compound & symmetry & functional & C$_{abs}$/V of a small sphere in water (400–700 nm) [μm²/μm³] & C$_{abs}$/V of a small sphere in water (700–1350 nm) [μm²/μm³] \\
\hline
silver zinc antimonide AgZnSb & C2/m & r²SCAN & 8.2 & 2.6 \\